| formula | space group | system | functional | remark | result |
|---|---|---|---|---|---|
| Sr2NiCu intermetallic | R3m | - | MACE-MPA-0 (machine-learned potential) | without LO-TO splitting | highest Γ-point phonon frequency 183 1/cm |
| Y3PtIn5 intermetallic | P-62m | - | DFT (r2SCAN) | - | DOS at the Fermi level (SOC included) 0.27 per eV per atom |
| MnFePtAl | F-43m | - | r2SCAN+SOC | - | total spin magnetisation (μ₀M_spin) 0.86 T |
| SrCrFeP2 (strontium chromium iron phosphide) | I-4m2 | - | hybrid DFT (HSE06) | - | DOS near E_F (about ±0.2 eV) 0.291 states/eV per atom; DOS spin polarization near E_F -13.06 %; maximum spin magnetic moment on a single atom 2.753 μ_B |
| Ba3CaGe2O8 | P-3m1 | negative charge carriers (e⁻) | r2SCAN+SOC | - | S at carrier concentration 1e+18 cm⁻³ and T = 300 K -381 μV/K; S at carrier concentration 1e+19 cm⁻³ and T = 300 K -193 μV/K; S at carrier concentration 1e+20 cm⁻³ and T = 300 K -58 μV/K |
| zircon-type ScVO4 | I41/amd | Cl on O's site | r2SCAN with HSE06 band edges | further charges may be stable | trap level E_t − E_v (+/0) 3.13 eV; trap depth E_c − E_t (+/0) 1.04 eV |
| ZrNiAs | P63/mmc | - | DFT (r2SCAN) | - | Zr 4d PDOS at E_F (states/eV/Zr atom) 1.14; Ni 3d PDOS at E_F (states/eV/Ni atom) 0.69; As 4s PDOS at E_F (states/eV/As atom) 0.011; As 4p PDOS at E_F (states/eV/As atom) 0.089 |
| PuTiBr6 (plutonium titanium bromide) | C2/m | - | r2SCAN+U+rVV10 | - | magnetic moment per atom 0.75 Bohr magnetons per atom |
| AgMn2InSe4 (silver manganese indium selenide) | I-42m | at T = 300 K | r2SCAN+rVV10 | - | κ_lat 1.5 W/mK; lattice thermal conductivity without isotope scattering 1.5 W/mK; κ_L at 100 nm grain size 1.0 W/mK; phonon thermal diffusivity 0.97 mm²/s; heat capacity at constant volume (C_v) 1.52 MJ/(m³ K); C_v-weighted anharmonic phonon linewidth as % of frequency 3.1 |
| Na2LaScTe4 (sodium lanthanum scandium telluride) | P2/m | constrained to the Na2YScTe4 lattice | DFT-PBEsol | - | incompressibility 40 GPa |
| TiN (100) grown on SrSnO3 (010) | - | - | r2SCAN+rVV10 | - | smallest cross-interface atomic separation 2.13 Å; interface dipole Δ -0.204 eV |
| Mg2NiTa2O8 | C2/c | - | r2SCAN+U | - | E_above_hull 28 meV per atom; D_calc 6.96 g cm⁻³; formation energy per atom including spin-orbit coupling -2.881 eV/atom |
| Mn2I3Br | P3m1 | - | r2SCAN+U+rVV10 | - | T_CW 7.1 K |
| C11H12Cl2N2OS2 | P-1 | - | r2SCAN+SOC | - | r2SCAN+SOC band gap 3.11 eV |
| Ag2ZnAl intermetallic | Pmm2 | - | DFT (r2SCAN) | - | ⟨V_Bader⟩(Ag) 19.1 Å3; ⟨V_Bader⟩(Zn) 14.6 Å3; ⟨V_Bader⟩(Al) 11.4 Å3 |
| paralstonite BaCa(CO3)2 | - | interstitial H | DD-RSH-CAM | - | trap level E_t − E_v (+/-) 5.52 eV; trap depth E_c − E_t (+/-) 3.47 eV |
| La3Pt2Au4 | C2/m | - | DFT (r2SCAN) | - | ε_2^inter(3 eV) 13; ε_2^inter(5 eV) 8.0 |
| TmV6Sn6 intermetallic | P6/mmm | - | DFT (r2SCAN) | - | rigidity modulus 87.8 GPa; Young's modulus of elasticity 215 GPa; lateral contraction ratio ν 0.22; D_calc 8.29 g cm⁻³; incompressibility K 130 GPa; universal anisotropy factor A_U 0.05 |
| CaY8Mn7O24 | P-1 | - | r2SCAN+U | - | rigidity modulus 72 GPa; Young's modulus of elasticity 189 GPa |
| MgGeN2 | I-42d | - | DFT (LDA) | - | average volume per atom 11.5 Å^3/atom |
| GaAl3O6 (gallium aluminum oxide) | R-3 | Mg replacing Ga | DD-RSH-CAM | further charges may be stable | trap level E_t − E_v (0/-) 2.16 eV; trap depth E_c − E_t (0/-) 6.56 eV |
| Cd3TeO6 | R-3 | - | DFT (r2SCAN) | - | in-plane electron effective mass m*_ab 0.25 m_0; c-axis electron effective mass 0.26 m_0 |
| Sc6MgRu5 intermetallic | Immm | - | DFT (r2SCAN) | - | average Sc Bader charge 1.43 e; average Mg Bader charge 1.33 e; average Ru Bader charge -1.99 e |
| DyAgTe2 (dysprosium silver telluride) | P-421m | - | r2SCAN+rVV10 | - | stiffness coefficient c11 71.0 GPa; stiffness coefficient c12 34.4 GPa; stiffness coefficient c13 39.4 GPa; stiffness coefficient c33 65.8 GPa; stiffness coefficient c44 28.1 GPa; stiffness coefficient c66 39.7 GPa |